First-principles data

YGd3O6 [R-3], 155Gd Mössbauer resonance by DFT (r2SCAN) => Gd Mössbauer isomer shift with respect to a source in SmPd3 0.50 mm/s, Mössbauer quadrupole coupling of gadolinium -7.24 mm/s, EFG Vzz (Gd) -16.5 ×10²¹ V/m², quadrupole asymmetry parameter for gadolinium 0.48
TiGdSbO6 [P312], 155Gd Mössbauer resonance by DFT (r2SCAN) => Gd Mössbauer isomer shift with respect to a source in SmPd3 0.55 mm/s, Mössbauer quadrupole coupling of gadolinium -1.89 mm/s, EFG Vzz (Gd) -4.30 ×10²¹ V/m², quadrupole asymmetry parameter for gadolinium 0.00
GdRb5O4 [Pmmn], 155Gd Mössbauer resonance by r²SCAN+rVV10 => Gd Mössbauer isomer shift with respect to a source in SmPd3 0.34 mm/s, Mössbauer quadrupole coupling of gadolinium 4.36 mm/s, EFG Vzz (Gd) 9.91 ×10²¹ V/m², quadrupole asymmetry parameter for gadolinium 0.37
GdCsS2 [P63/mmc], 155Gd Mössbauer resonance by r²SCAN+rVV10 => Gd Mössbauer isomer shift with respect to a source in SmPd3 0.51 mm/s, Mössbauer quadrupole coupling of gadolinium 2.40 mm/s, EFG Vzz (Gd) 5.45 ×10²¹ V/m², quadrupole asymmetry parameter for gadolinium 0.01
Gd2Ba3O7 [I4/mmm], 155Gd Mössbauer resonance by DFT (r2SCAN) => Gd Mössbauer isomer shift with respect to a source in SmPd3 0.03 mm/s, Mössbauer quadrupole coupling of gadolinium 3.35 mm/s, EFG Vzz (Gd) 7.60 ×10²¹ V/m², quadrupole asymmetry parameter for gadolinium 0.00
GdCsO2 [P63/mmc], 155Gd Mössbauer resonance by DFT (r2SCAN) => Gd Mössbauer isomer shift with respect to a source in SmPd3 0.52 mm/s, Mössbauer quadrupole coupling of gadolinium 9.31 mm/s, EFG Vzz (Gd) 21.1 ×10²¹ V/m², quadrupole asymmetry parameter for gadolinium 0.00
GdAgCs2Cl6 [Fm-3m], 155Gd Mössbauer resonance by r²SCAN+rVV10 => Gd Mössbauer isomer shift with respect to a source in SmPd3 0.50 mm/s, Mössbauer quadrupole coupling of gadolinium 0.00 mm/s